{"formula": "Ni7Cu3", "sg": "C2/m", "xc": "r2SCAN", "energy above the hull (EAH) [meV atom⁻¹]": 55, "cohesive energy (E_coh) [eV per atom]": 4.37, "electronic density of states at the Fermi level N(EF) [per eV per atom]": 0.78, "unrenormalized Sommerfeld coefficient γ0 [mJ/(mol K²)]": 18.4, "density [g cm⁻³]": 9.30}
{"formula": "monoclinic Cu2MgSiTeSe3", "sg": "Cm", "xc": "r2SCAN", "molar heat capacity at constant volume at 50 K [J/(mol K)]": 67.2, "molar heat capacity at constant volume at 100 K [J/(mol K)]": 125.6, "molar heat capacity at constant volume at 200 K [J/(mol K)]": 171.2, "molar heat capacity at constant volume at 298 K [J/(mol K)]": 185.6, "molar heat capacity at constant volume at 600 K [J/(mol K)]": 196.0, "molar heat capacity at constant volume at 1000 K [J/(mol K)]": 198.4}
{"formula": "tetragonal Mg4TiRh5", "sg": "P4/mmm", "xc": "r2SCAN", "energy above the hull (EAH) [meV atom⁻¹]": 24, "cohesive energy (E_coh) [eV per atom]": 4.50, "electronic density of states at the Fermi level N(EF) [per eV per atom]": 0.40, "unrenormalized Sommerfeld coefficient γ0 [mJ/(mol K²)]": 9.4, "density [g cm⁻³]": 7.44}
{"formula": "monoclinic ordered Ba0.5Sr0.5Sb2", "sg": "Pm", "xc": "r2SCAN+rVV10", "energy above the hull (EAH) [meV atom⁻¹]": 3, "cohesive energy (E_coh) [eV per atom]": 3.42, "electronic density of states at the Fermi level N(EF) [per eV per atom]": 0.06, "unrenormalized Sommerfeld coefficient γ0 [mJ/(mol K²)]": 0.42, "density [g cm⁻³]": 5.87, "E_form (SOC) [eV per atom]": -0.861}
{"formula": "MoAlO2", "sg": "R-3m", "xc": "PBEsol+DMFT", "coefficient of the T-linear term in the electronic heat capacity [mJ/(mol K²)]": 3.240}
{"formula": "amorphous tantalum-nitrogen (66 at.% Ta and 34 at.% N)", "xc": "r2SCAN", "remark": "a learned potential made the glass; some cells are partly ordered", "density of states N(EF) [per eV per atom]": 0.41, "noninteracting Sommerfeld coefficient [×10⁻⁴ k_B/K per atom]": 1.17}
{"formula": "tetragonal Co9B2Ge4", "sg": "I-42m", "case": "uniaxial strain ε = +3% along [001]", "xc": "PBEsol+DMFT", "coefficient of the T-linear term in the electronic heat capacity [mJ/(mol K²)]": 64.06}
{"formula": "monoclinic SrZnV2O7", "sg": "P21/c", "xc": "r2SCAN", "vibrational contribution to the entropy at 50 K [J/(mol K)]": 18, "vibrational contribution to the entropy at 100 K [J/(mol K)]": 65, "vibrational contribution to the entropy at 200 K [J/(mol K)]": 158, "vibrational contribution to the entropy at 298 K [J/(mol K)]": 233, "vibrational contribution to the entropy at 600 K [J/(mol K)]": 394, "vibrational contribution to the entropy at 1000 K [J/(mol K)]": 526}